First-principles data

When RbLi2SbI6 (R-3) is calculated with r²SCAN+rVV10, the energy above the hull (EAH) is 33 meV atom⁻¹, the cohesive energy Ec is 2.58 eV atom⁻¹, the D_calc is 3.95 g/cm3 and the ΔEf with SOC is -1.002 eV atom⁻¹.
When trigonal Mg₂Y₃Zn (P3̄m1, no. 164) is calculated with GGA-PBEsol, the volume per atom is 24.8 A^3/atom.
When cubic NaAg₃S₂ (Fd3̄m, no. 227) is calculated with r²SCAN, the E_form is -0.46 eV atom⁻¹.
We ran r²SCAN+rVV10 on monoclinic C₉H₁₄O₅ (P2₁, no. 4) and found that its shortest H–O bond length is 0.98 Å, its shortest C–H bond length is 1.09 Å and its shortest C–O bond length is 1.22 Å.